DFT results

Calculations on Sc3Te2S2 (C2/m) with MACE-MPA-0 (machine-learned potential) yield a unit cell volume of 352.1 Å³, a number of formula units Z of 2 and a volume per atom of 25.15 Å³.
Calculations on WRh2 (I4/mmm) with HSE06 hybrid DFT yield a unit cell volume of 85.43 Å³ and a number of atoms in the cell of 6.
With SevenNet-l3i5 (machine-learned potential), we obtain for AgF4La (R-3m, #166) a volume of the unit cell (hexagonal axes, Z = 3) of 307.6 Å³.
With PET-OMAD-S+D3(BJ) (machine-learned potential), we obtain for N2SnZn (R3m, #160) a unit cell volume (hexagonal axes) of 158.7 Å³ and a number of formula units Z of 3.
Calculations on NaPd2Tl (P6_3/mmc, #194) with r2SCAN meta-GGA yield a volume of the unit cell (Z = 2) of 158.6 Å³.
With r2SCAN meta-GGA, we obtain for Na6O9Se2 (Fm-3m, #225) a unit-cell volume of 963.6 Å³ and a number of atoms in the cell of 68.
With r2SCAN meta-GGA, we obtain for MgAs2 (I4122) a volume of the unit cell of 290.5 Å³ and a number of formula units Z of 4.
Calculations on CsKS (P4/nmm, #129) with HSEsol yield a cell volume V (Z = 2) of 207.6 Å³.
Calculations on Mn2O6SbV (P2_1/c, #14) with MACE-MPA-0 (machine-learned potential) (remark: not the ground state) yield a unit cell volume of 229.4 Å³ and a number of formula units Z of 2.
Calculations on CaGaLiNi (R3m, #160) with DFT (PBEsol) yield a unit cell volume (hexagonal axes) of 219.0 Å³, a number of formula units Z of 3 and a volume per atom of 18.25 Å³.
Calculations on Hg3In2Se6 (C2, #5) with HSEsol yield a volume of the conventional unit cell of 615.3 Å³ and a number of formula units Z of 2.
Calculations on SrBeNpN3 (P21/m) with r2SCAN meta-GGA yield a cell volume V of 173.6 Å³, a number of atoms in the cell of 12 and a volume per atom of 14.47 Å³.